[r²SCAN] Li2MnBr4 (Cmmm): unit cell volume = 333.3 Å³, number of atoms in the cell = 14, volume per atom = 23.81 Å³
[r2SCAN+D3(BJ)-ATM] ScHfAg (Pnma): unit cell volume (12 atoms) = 246.9 Å³
[PET-MAD-S 1.6 (machine-learned potential)] GaVSe4 (C2): unit cell volume (12 atoms) = 322.8 Å³
[GGA-PBE] Ga3SbS4 (I4/mmm): unit cell volume = 325.1 Å³, number of atoms in the cell = 16
[r2SCAN+rVV10] Ti5Fe4Rh (P4/mmm) (remark: doubtful): unit cell volume (Z = 1) = 133.0 Å³
[PET-OMAD-S (machine-learned potential)] SnZn4Te2Se3 (Cm): unit cell volume = 525.0 Å³, number of atoms in the cell = 20
[BEEF-vdW] AuGaSe2 (P-4m2): unit cell volume (Z = 1) = 105.1 Å³
[r2SCAN+U] BaMo2O4 (C2/m): unit cell volume (28 atoms) = 436.0 Å³
[GGA-PBEsol] MgZrAg (P63/mmc): unit cell volume = 114.8 Å³, number of formula units Z = 2
[HSE06] Sr3CaSb4N4 (Cm): unit cell volume = 555.5 Å³, number of atoms in the cell = 24
[GGA-PBEsol] Nb6AlGaC2 (Amm2): unit cell volume (20 atoms) = 293.2 Å³
[PBE+U] Ba3CdV2O9 (P-3m1): unit cell volume = 207.6 Å³, number of formula units Z = 1